With WC, we obtain for Cs2LiVI6 (P-3m1) a unit cell volume of 361.2 Å³ and a number of atoms in the cell of 10. Calculations on Li2CaSnGeTe4 (Cm, No. 8) with r2SCANh yield a unit cell volume of 512.6 Å³ and a number of atoms in the cell of 18. With r2SCAN+rVV10, we obtain for Ca2Y2HfSi3O13 (P-1, No. 2) a unit cell volume of 508.6 Å³ and a number of formula units Z of 2. With optB86b-vdW, we obtain for the Hf-Ga compound Hf2Ga (I4/mmm, No. 139) a unit cell volume of 117.4 Å³ and a number of formula units Z of 2. Calculations on SnHfSi2O7 (C2, No. 5) with SevenNet-0 (machine-learned potential) yield a unit cell volume (22 atoms) of 286.2 Å³ and a volume per atom of 13.01 Å³. Calculations on WPt (Pmma) with r2SCAN+SOC yield a unit cell volume (Z = 2) of 60.90 Å³. With DFT (PBEsol), we obtain for B2 CoFe (Pm-3m) a unit cell volume of 22.21 Å³, a number of atoms in the cell of 2 and a volume per atom of 11.11 Å³. Calculations on Fe2O3 (iron oxide) (C2, No. 5) with DFT (PBE) yield a unit cell volume (Z = 8) of 434.4 Å³. With HSE06+D3, we obtain for Bi2Ge3O9 (P63/m, No. 176) a unit cell volume (28 atoms) of 410.5 Å³. Calculations on the Ca-Rh-Ag-Ga compound Ca2RhAgGa (Imm2, No. 44) with HSE06 hybrid DFT yield a unit cell volume of 224.9 Å³ and a number of atoms in the cell of 10. Calculations on CaC2-type BaO2 with DFT-LDA yield a unit cell volume of 94.25 Å³ and a number of atoms in the cell of 6. With r2SCAN+rVV10, we obtain for sulvanite-type Cu3NbSe4 a unit cell volume of 176.7 Å³, a number of formula units Z of 1 and a volume per atom of 22.09 Å³. Calculations on Mg2RuSi2 (C2/m) with r2SCAN meta-GGA yield a unit cell volume (Z = 4) of 335.4 Å³ and a volume per atom of 16.77 Å³. Calculations on LaHfSbO6 (P312, No. 149) with HSE06 hybrid DFT yield a unit cell volume (9 atoms) of 129.4 Å³ and a volume per atom of 14.38 Å³. With HSE06 hybrid DFT, we obtain for Ba2CrF6 (barium chromium fluoride) (Cmce, No. 64) a unit cell volume (36 atoms) of 574.8 Å³ and a volume per atom of 15.97 Å³. Calculations on HgGa4As4Se (Cm, No. 8) with HSE06+D3 yield a unit cell volume of 461.6 Å³, a number of atoms in the cell of 20 and a volume per atom of 23.08 Å³. Calculations on KSbO3 (I4132) with r2SCAN meta-GGA yield a unit cell volume of 596.8 Å³, a number of formula units Z of 8 and a volume per atom of 14.92 Å³. With BEEF-vdW, we obtain for TaPd2Au (Fmmm) a unit cell volume (Z = 4) of 262.8 Å³. Calculations on Co(NO3)2·2H2O (P21/c, No. 14) with r2SCAN+U yield a unit cell volume of 294.3 Å³, a number of formula units Z of 2 and a volume per atom of 9.810 Å³. Calculations on Mg4HfSiO8 (C2/m, No. 12) with SCAN yield a unit cell volume of 295.0 Å³ and a number of formula units Z of 2. With PET-OMAD-S (machine-learned potential), we obtain for ordered Sc0.75Al0.25N (Pm, No. 6) a unit cell volume (8 atoms) of 98.92 Å³. With r2SCAN meta-GGA, we obtain for Rb3BiO4 (R3c) a unit cell volume (hexagonal axes) of 1062 Å³ and a number of atoms in the cell of 48. With HSE06 hybrid DFT, we obtain for InAl2PSb2 (Cm) a unit cell volume (12 atoms) of 335.5 Å³. With DFT (PBEsol), we obtain for the Nb-W compound NbW8 (I4/mmm, No. 139) a unit cell volume of 285.9 Å³ and a number of atoms in the cell of 18. With SevenNet-0 (machine-learned potential), we obtain for zircon-type HoVO4 a unit cell volume (24 atoms) of 327.1 Å³ and a volume per atom of 13.63 Å³. With r2SCAN meta-GGA, we obtain for ScBiSe (scandium bismuth selenide) (P4/nmm, No. 129) a unit cell volume of 154.2 Å³, a number of formula units Z of 2 and a volume per atom of 25.70 Å³. With r2SCAN meta-GGA, we obtain for the Fe-Co-Ir-Pt compound Fe6CoIrPt (P-3m1, No. 164) a unit cell volume of 228.6 Å³ and a number of formula units Z of 2. With r2SCAN+rVV10, we obtain for HfRuTe (hafnium ruthenium telluride) (F-43m, No. 216) a unit cell volume (12 atoms) of 243.1 Å³. Calculations on HgIn2Te3Se (Cm, No. 8) with AM05 yield a unit cell volume of 477.3 Å³ and a number of formula units Z of 2. Calculations on Cu2InGaO4 (copper indium gallium oxide) (P-3m1, No. 164) with DFT (PBEsol) yield a unit cell volume of 98.39 Å³ and a number of formula units Z of 1. Calculations on CsCuMgTe2 (cesium copper magnesium telluride) (I-4m2, No. 119) with r2SCAN+rVV10 yield a unit cell volume (10 atoms) of 308.5 Å³. Calculations on Pb2HfNbO6 (lead hafnium niobium oxide) (R3m, No. 160) with DFT-LDA yield a unit cell volume (hexagonal axes) of 396.3 Å³, a number of atoms in the cell of 30 and a volume per atom of 13.21 Å³.